{"compound": "ZrAsBr", "space_group": "No. 156", "system": "ultrathin sheet, 2 ML", "method": "optB88-vdW", "computed bandgap [eV]": 1.1}
{"compound": "Cs2SnBr6", "space_group": "P-3m1", "method": "DD-r²SCANH with spin-orbit coupling", "computed bandgap [eV]": 3.6}